Simulation summary

| compound | theory | remark | Schottky barrier Φ<sub>n</sub> [eV] | Schottky barrier Φ<sub>p</sub> [eV] |
|---|---|---|---|---|
| monoclinic MoO<sub>2</sub>(10-1)/hexagonal MgTe(10-10) interface | r2SCAN+rVV10 with HSE06 band edges | this method failed a lab check: a barrier's change between two metals on one substrate | 2.41 | 0.700 |
| I-4 Zr3Te(100) on C2/c Ba2ZnO3(001) | r2SCAN+rVV10 with HSE06 band edges | this method failed a lab check: a barrier's change between two metals on one substrate | 0.316 | 4.15 |